compound	symmetry	functional	permittivity at 633 nm (ε1)	permittivity at 633 nm (ε2)
MgPd2Au5	Pbam	r²SCAN	-9.7	14